Computed values

| Compound | Space group | Case | Theory | Remark | Result |
|---|---|---|---|---|---|
| PaIBr₂ | Imm2 | - | DFT-HSE06 | - | calculated least direct gap 1.45 eV |
| MnTcO₄Br | C2/m | - | r2SCAN+U | - | nearest neighbours (Tc–O) 1.71 Å; nearest neighbours (Mn–O) 2.17 Å; nearest neighbours (Mn–Br) 2.59 Å |
| EuMnI₄ | P2/m | - | r2SCAN+U+rVV10 shifted to the HSE06 gap | - | calculated onset above band gap 0.03 eV; onset of direct absorption at 10 per μm 3.21 eV; direct absorption at 589 nm 0.00 per μm; efficiency of an ideal solar cell 0.5 μm thick by direct absorption 10.3 % |
| ordered Ga₀.₅Al₀.₅Te | Pnma | - | TASK | - | calculated band gap 1.87 eV |
| Y₄ZrIn₅ | P4/mmm | - | DFT-r2SCAN | - | plasma frequency 3.70 eV; rms Fermi velocity 4.61 ×10⁵ m/s; resistivity times mean free path 19.2 ×10⁻¹⁶ Ω m²; lowest plasma frequency 2.32 eV; highest plasma frequency 4.23 eV; resistivity times mean free path along best axis 14.6 ×10⁻¹⁶ Ω m² |
| B3Se | P-3m1 | (0001) surface | r2SCAN+rVV10 | - | surface ionization energy 5.92 eV |
| I41/a SrMoO4(001) on I41/a CaZnF4(001) | - | - | r2SCAN+rVV10 | - | work of separation 1.39 J/m²; shortest distance across 2.43 Å; interface dipole -0.39 eV |
| Ti₅V₇ | P-3m1 | titanium-site zirconium (Zr_Ti) (next to 6 V), 1 in 15 | DFT-HSE06 | doubtful: the cells may differ in a second way, such as a distortion that only some of them made, so their differences needn't come from the stated change | substitution energy -0.01 eV |